* amorphous SiO2/largely crystalline HfO2 with an oxide layer whose cations are 50% La and 50% U: r2SCAN (remark: a learned potential made the glass) threshold shift -0.339 V, added thickness 3.497 Å, energy per cation from its crystalline oxide -0.248 eV
* amorphous SiO2/HfO2 with an oxide layer of 75% Tb and 25% Th: r2SCAN (remark: a learned potential made the glass) threshold shift -0.458 V, added thickness 2.76 Å, energy per cation from its crystalline oxide 0.099 eV
* amorphous SiO2/largely crystalline HfO2 with an oxide layer whose cations are 75% Ge and 25% Pm: r2SCAN (remark: a learned potential made the glass) threshold shift -0.128 V, added thickness 2.697 Å, energy per cation from its crystalline oxide 0.074 eV